First-principles data

SnAl4 (R-3m) was studied in DFT-PBE, where its unit cell volume (hexagonal axes) equals 289.2 Å³ and its number of atoms in the cell equals 15.
2H-tungsten diselenide was studied in DFT-PBEsol, where its unit cell volume (Z = 2) equals 122.5 Å³.
Within DFT (r2SCAN), BaCrS2 (P4/nmm) is found to have a unit cell volume of 194.8 Å³ and a number of atoms in the cell of 8.
Within HISS, cuprostibite (dicopper antimonide) is found to have a unit cell volume of 98.04 Å³ and a number of atoms in the cell of 6.
Within DFT-PBEsol, V2Be5B4 (Fmmm) is found to have a unit cell volume (Z = 4) of 354.2 Å³ and a volume per atom of 8.050 Å³.
Within MACE-MPA-0 (machine-learned potential), PbSi4O9 (C2) is found to have a unit cell volume of 321.1 Å³ and a number of formula units Z of 2.
CsNa2VSe4 (I-42m) was studied in DFT (LDA), where its unit cell volume equals 465.9 Å³, its number of formula units Z equals 2 and its volume per atom equals 29.12 Å³.
Within MACE-MPA-0 (machine-learned potential), Ag2HgSnSe4 (I-42m) is found to have a unit cell volume (16 atoms) of 468.7 Å³.
Within hybrid DFT (HSE06), Ag2InAlS2Se2 (P1) is found to have a unit cell volume of 197.7 Å³, a number of formula units Z of 1 and a volume per atom of 24.71 Å³.
Within DFT-PBEsol, marcasite-type ruthenium diphosphide (Pnnm) is found to have a unit cell volume of 86.10 Å³ and a number of atoms in the cell of 6.
LuS (P63mc) was studied in PET-OMAD-S (machine-learned potential), where its unit cell volume equals 100.2 Å³ and its number of atoms in the cell equals 4.
Within r2SCAN-L, CaPt5 (P6/mmm) is found to have a unit cell volume of 111.2 Å³ and a number of formula units Z of 1.
Within DFT (r2SCAN), Mg2Ge2Se3Te3 (Cm) is found to have a unit cell volume (20 atoms) of 553.3 Å³.
La5Rh3 (P4/ncc) was studied in DFT (r2SCAN), where its unit cell volume (Z = 4) equals 866.6 Å³ and its volume per atom equals 27.08 Å³.
Within BEEF-vdW, YTiIr2Al (I-4m2) is found to have a unit cell volume (10 atoms) of 187.3 Å³ and a volume per atom of 18.73 Å³.
AgAl3 (Cmmm) was studied in DFT-PBE, where its unit cell volume (Z = 2) equals 134.5 Å³ and its volume per atom equals 16.81 Å³.